[DFT (r2SCAN)] YNiPt (Imma, No. 74): mean net atomic charge of Y from Bader analysis = 1.65 e, mean net atomic charge of Ni from Bader analysis = -0.33 e, mean net atomic charge of Pt from Bader analysis = -1.31 e